Simulation summary

r2SCAN+rVV10 with HSE06 band edges predicts that Fm-3m ScSb(100) on I4/mmm Ba2ZrO4(001) (remark: this method failed a lab check: a barrier's change between two metals on one substrate) has an electron Schottky barrier of 0.29 eV and a hole Schottky barrier of 4.32 eV. r2SCAN with HSE06 band edges predicts that Pt₃Zn deposited on β-Ga₂O₃ (100) (remark: this method failed its lab check) has an electron Schottky barrier of 0.68 eV and a hole Schottky barrier of 3.50 eV.